Computed values

Crystal  Symmetry  Theory  Volume [Å³ per atom]
Li2BaPbO4  I-42m  DFT (r2SCAN)  14.5